DFT results

When NiLiOF (P4/nmm, #129) is calculated with r2SCAN+U, the density is 4.79 g/cm³ and the energy above competing phases is 29 meV/atom.
We ran r2SCAN meta-GGA on CaLa6Au3 (P63mc) and found that its density is 7.52 g/cm³ and its cohesive energy is 4.14 eV/atom.
We ran r2SCAN+rVV10 on Sr2HfTe4 (Pbam) and found that its density is 5.91 g/cm³, its energy above competing phases is 87 meV/atom and its cohesive energy is 4.43 eV/atom.
When P4S13 (P1, #1) is calculated with r2SCAN+D4, the density is 1.86 g/cm³ and the energy above competing phases is 97 meV/atom.